r²SCAN predicts that Au2SbP2 (C2/m, #12) has an interband onset of 0.32 eV, a sunlight absorbed by an opaque piece of 49 %, a daylight through a 10 nm film of 23 %, a width of hyperbolic range of 0.00 eV and a mean interband ε2 from 800 to 2500 nm of 21. r²SCAN predicts that SrMgSn (P63mc) has an interband onset of 1.08 eV, a sunlight absorbed by an opaque piece of 48 %, a daylight through a 10 nm film of 15 %, a width of hyperbolic range of 0.00 eV and a mean interband ε2 from 800 to 2500 nm of 3.6. r2SCAN+rVV10 gives Ba2SnBiP (P21/m, #11) an interband onset of 0.46 eV, a sunlight absorbed by an opaque piece of 63 %, a daylight through a 10 nm film of 36 %, a width of hyperbolic range of 0.00 eV and a mean interband ε2 from 800 to 2500 nm of 5.1. r2SCAN+rVV10 gives germanium monoarsenide (GeAs) (R3m, #160) an interband onset of 1.80 eV, a sunlight absorbed by an opaque piece of 62 %, a daylight through a 10 nm film of 41 %, a width of hyperbolic range of 0.00 eV and a mean interband ε2 from 800 to 2500 nm of 0.28.